{"formula": "TbCoPb", "sg": "No. 26", "xc": "GGA-PBE", "unit-cell volume [Å³]": 259.1, "number of formula units Z": 4}
{"formula": "LuPa3N4", "sg": "P4/nmm", "xc": "r²SCAN", "conventional cell volume (32 atoms) [Å³]": 470.7}
{"formula": "TaNb3Se8", "sg": "P-3m1", "xc": "DFT-LDA", "volume of the conventional unit cell [Å³]": 243.7, "number of formula units Z": 1}
{"formula": "Mg4CoFe10O20", "sg": "C2/c", "xc": "r²SCAN+U", "unit-cell volume (Z = 4) [Å³]": 1480, "volume per atom [Å³]": 10.57}